DFT results

| Formula | Space group | Theory | Remark | Result |
|---|---|---|---|---|
| rhombohedral cesium hexafluorotantalate(V) (CsTaF6) | R-3 | r2SCAN+rVV10 | - | net magnetic moment per f.u. 0.00 Bohr magnetons |
| hexagonal NdAuAl | P-62m | WC | another spin order may be lower | magnetic moment per formula unit 3.46 μB |
| monoclinic Ca3Mn2Zn2P4 | C2/m | PBE | - | total spin moment 0.00 μB/formula unit |
| PbFePO5 | C2/m | PBE+U | - | total magnetization 0.00 μB per formula unit |
| hexagonal manganese diboride (MnB2) | P6/mmm | r2SCAN | not the ground state | total spin moment 2.89 μB/formula unit |
| monoclinic CoCu47Sn16 | Cm | r2SCAN | - | total spin moment 0.00 μB per formula unit |
| orthorhombic P2S | Imm2 | r2SCAN | - | total magnetization 0.00 μB per formula unit |
| rhombohedral SrNiMn3O8 | R-3m | PBE+U | another spin order may be lower | total magnetic moment 11.00 μB per formula unit |
| SrNi4Cu8 | I4/mmm | r2SCAN | - | magnetic moment 0.00 μB/formula unit |
| orthorhombic BaCu3O4 | Cmmm | PBEsol+SOC | other calculations of this phase find no net moment | net moment per formula unit 0.51 μB |
| LiCuO2 | C2/m | HSEsol | - | magnetic moment 0.00 μB/formula unit |
| trigonal Na6TiMn2F18 | P-3m1 | PBE+U | another spin order may be lower | total magnetic moment 5.99 μB per formula unit |
| monoclinic KCdPO4 | Cc | r2SCAN | - | total magnetic moment per formula unit 0.00 μB |
| monoclinic NaAuHfO3 | C2/c | r2SCAN | - | total spin moment per formula unit 0.00 μB |
| Ag2MgBr4 | Fd-3m | PBEsol | - | total magnetic moment per formula unit 0.00 μB |
| Cr2Ag2SbS6 | C2/m | PBEsol | other calculations of this phase find no net moment | total magnetic moment per formula unit 5.00 μB |
| Li2ZnS2 | P3m1 | r2SCAN | - | net moment 0.00 μB/formula unit |
| monoclinic Cu3GaF8 | C2 | r2SCAN | - | magnetic moment per formula unit 2.00 μB |
| SrTe3O8 | P42/m | r2SCAN+rVV10 | - | net moment per formula unit 0.00 μB |
| tetragonal TiMnTe8 | P422 | HISS | doubtful: it relaxed to a cell whose proportions differ from the given one's by over 8%; another spin order may be lower | total magnetic moment per formula unit 4.06 μB |
| cubic lanthanum orthoferrite (LaFeO3) | Pm-3m | LDA | another spin order may be lower | total spin moment 3.02 μB/formula unit |
| rhombohedral LiScS2 | R-3m | r2SCAN+rVV10 | - | magnetic moment 0.00 μB per formula unit |
| GdIn3 | Pm-3m | B3LYP | in its own antiferromagnetic order | magnetic moment 0.00 μB per formula unit |
| trigonal MgPd3Ga2 | P-3m1 | r2SCAN | - | net magnetic moment 0.00 μB/formula unit |
| Tl2NpCl6 | P21/c | r2SCAN+rVV10 | - | magnetic moment 3.00 μB per formula unit |
| tetragonal Ag2HgGeSe4 | I-42m | r2SCAN+rVV10 | - | magnetic moment 0.00 μB/formula unit |
| tetragonal FeCo7 | P4/mmm | PBE | - | net magnetic moment 13.98 μB per formula unit |
| tetragonal EuPtGe3 | I4mm | PBE | - | net magnetic moment 0.00 μB per formula unit |
| tetragonal V7Co | I4/mmm | r2SCAN | - | magnetic moment 0.11 μB/formula unit |
| NbO2Br | Ama2 | r2SCAN+D4 | - | total magnetic moment per formula unit 0.00 μB |
| CsLiF2 | P4/nmm | r2SCAN+rVV10 | - | total spin moment per formula unit 0.00 μB |
| tetragonal Li6CdS4 | P-42m | r2SCANh | - | net magnetic moment 0.00 μB/formula unit |